Computed values

[PET-OMat-S (machine-learned potential)] ReO3-type tungsten trioxide: cell volume V (4 atoms) = 57.39 Å³, volume per atom = 14.35 Å³
[WC] hexagonal Ba2Zn2GeSn [P-6m2]: cell volume V (6 atoms) = 171.6 Å³, volume per atom = 28.60 Å³